compound  space group  functional  remark  result
CsLi$_{2}$Cu$_{2}$Br$_{6}$  C2/m, no. 12  r²SCAN+U+rVV10  -  magnetic moment 0.00 μB per formula unit
VNbO$_{4}$  F222, no. 22  vdW-DF-cx  another spin order may be lower  total magnetic moment 1.86 μB per formula unit